We ran r2SCAN+rVV10 on amorphous Ge23Te77 (remark: a learned potential made the glass) and found that its density is 5.397 g/cm³, its Young's modulus is 19.430 GPa, its mean coordination is 2.577, its mean bond length is 2.701 Å and its formation energy is 0.076 eV/atom.
We ran r²SCAN on YThIr2 (Fm-3m, No. 225) and found that its density is 13.60 g/cm³, its energy above competing phases is 150 meV/atom, its cohesive energy is 6.90 eV/atom and its states at Fermi level is 0.45 per eV per atom.
We ran r²SCAN on TiVMoB6 (P6mm) and found that its density is 5.76 g/cm³, its energy above competing phases is 53 meV/atom, its cohesive energy is 6.52 eV/atom and its states at Fermi level is 0.35 per eV per atom.
When Cu2Au2Ge (C2/m) is calculated with r²SCAN (remark: elastically unstable), the density is 13 g/cm³.
We ran HSE06 on Pb3Zr2HfO9 (P3m1, No. 156) and found that its density is 8.550 g/cm³, its mean distance to the nearest neighbour is 2.104 Å, its lattice constant a is 5.877 Å, its lattice constant c is 7.315 Å and its mean distance from the Hf site to its 6 nearest neighbours is 2.098 Å.
We ran r²SCAN on LaMg2ZnP3 (P6_3/mmc, No. 194) and found that its density is 3.62 g/cm³, its energy above competing phases is -4 meV/atom and its cohesive energy is 3.71 eV/atom.
We ran r2SCAN+rVV10 on Rb4MgO3 (P21/c) and found that its density is 4.12 g/cm³ and its cohesive energy is 3.25 eV/atom.
We ran r²SCAN on MoTa3Nb2C3 (P3m1, No. 156) and found that its density is 11.60 g/cm³, its mean distance to the nearest neighbour is 2.173 Å, its lattice constant a is 3.111 Å, its lattice constant c is 14.69 Å and its mean distance from the Mo site to its 3 nearest neighbours is 2.135 Å.
When ordered BeTe0.5Se0.5 (I-42d, No. 122) is calculated with r²SCAN, the density is 4.71 g/cm³, the energy above competing phases is 28 meV/atom and the cohesive energy is 3.77 eV/atom.
We ran r2SCAN+rVV10 on amorphous Si60Al32Zr8 oxynitride with 51% N (remark: a learned potential made the glass) and found that its density is 3.195 g/cm³, its Young's modulus is 178.266 GPa, its mean coordination of the cations is 4.238, its mean bond length is 1.801 Å and its formation energy is -2.067 eV/atom.
We ran HSEsol on MgTe3 (Cmcm) and found that its density is 5.34 g/cm³ and its energy above competing phases is 213 meV/atom.
When Al4SnO7 (Pmn2_1, No. 31) is calculated with r²SCAN, the density is 3.46 g/cm³, the energy above competing phases is 110 meV/atom and the cohesive energy is 6.01 eV/atom.
We ran r²SCAN on SrCa2BiN3 (P4mm, No. 99) and found that its density is 4.67 g/cm³, its energy above competing phases is 162 meV/atom, its cohesive energy is 3.93 eV/atom and its states at Fermi level is 0.29 per eV per atom.
When LiAu4 (I4/m, No. 87) is calculated with PBEsol, the density is 16.21 g/cm³ and the states at Fermi level is 0.25 per eV per atom.
We ran LAK on Ba2SiP4 (I-42d, No. 122) and found that its density is 3.78 g/cm³ and its energy above competing phases is -31 meV/atom.
When Mg4NiO5 (R-3m, No. 166) is calculated with r2SCAN+U, the density is 4.21 g/cm³.
We ran r²SCAN on Mg4Si (P4/nmm, No. 129) and found that its density is 1.90 g/cm³, its energy above competing phases is 16 meV/atom, its cohesive energy is 2.41 eV/atom and its states at Fermi level is 0.19 per eV per atom.
We ran PBEsol on TlRbLi2TeSe (Pmm2, No. 25) (periodic 3/3 multilayer) and found that its density is 5.158 g/cm³, its mean distance to the nearest neighbour is 2.875 Å, its lattice constant a is 4.605 Å, its lattice constant b is 13.84 Å, its lattice constant c is 7.735 Å and its mean distance from Te to its 4 nearest neighbours is 2.812 Å.
We ran r²SCAN on B2 TiCo (+1% biaxial strain parallel to (110)) and found that its density is 6.569 g/cm³, its mean distance to the nearest neighbour is 2.584 Å, its shortest distance from Ti to its first shell of neighbours is 2.584 Å, its longest distance from Ti to its first shell of neighbours is 2.613 Å and its strain normal to the (110) plane is -0.695 %.
We ran PBEsol on GdLuO3 (P-3m1, No. 164) (periodic 2/2 multilayer) and found that its density is 9.550 g/cm³, its mean distance to the nearest neighbour is 2.255 Å, its lattice constant a is 3.636 Å, its lattice constant c is 11.55 Å, its mean distance from Gd to its 7 nearest neighbours is 2.377 Å and its mean distance from Lu to its 7 nearest neighbours is 2.333 Å.
When amorphous Al0.72Ta0.28O1.78 is calculated with r2SCAN+rVV10 (remark: a learned potential made the glass), the density is 4.90 g/cm³.
We ran r2SCAN+rVV10 on amorphous silicon yttrium oxynitride (Si0.7Y0.3O1.105N0.497) (remark: a learned potential made the glass) and found that its density is 3.55 g/cm³.
When Cs2InI5 (P4/mmm, No. 123) is calculated with HSE06, the density is 3.993 g/cm³, the mean distance to the nearest neighbour is 3.227 Å, the lattice constant a is 8.405 Å, the lattice constant c is 5.977 Å and the mean distance from the I site to its first shell of neighbours is 2.919 Å.
We ran r²SCAN on RbHgCd2Te3 (P42/mnm) and found that its density is 5.70 g/cm³, its energy above competing phases is 26 meV/atom and its cohesive energy is 2.08 eV/atom.
When amorphous Ge16Se75S9 is calculated with r2SCAN+rVV10 (remark: a learned potential made the glass), the density is 3.96 g/cm³.
We ran r2SCAN+U on SrNiO2 (Pmmn) and found that its density is 5.63 g/cm³.
When diiron arsenide (Fe2As) (Amm2, No. 38) is calculated with r²SCAN, the density is 7.74 g/cm³, the energy above competing phases is 110 meV/atom, the cohesive energy is 4.03 eV/atom and the states at Fermi level is 0.44 per eV per atom.
We ran r²SCAN on Ti3TcRh2 (P-3m1, No. 164) and found that its density is 8.46 g/cm³, its energy above competing phases is 7 meV/atom, its cohesive energy is 6.00 eV/atom and its states at Fermi level is 0.70 per eV per atom.
When VMoF6 (P4/mmm, No. 123) (P4/mmm ordering, 67% unlike pairs) is calculated with PBEsol, the density is 3.467 g/cm³ and the mean distance to the nearest neighbour is 1.976 Å.
We ran r2SCAN+rVV10 on amorphous Sb23Te67Se10 (remark: a learned potential made the glass) and found that its density is 5.79 g/cm³.
When amorphous Si0.76Al0.24O1.88 is calculated with a learned potential, the density is 2.265 g/cm³, the number density is 67.854 atoms/nm³ and the mean coordination of the cations is 4.027.
When Ca3BiSb (Pmmn) is calculated with r2SCAN+rVV10, the density is 4.49 g/cm³.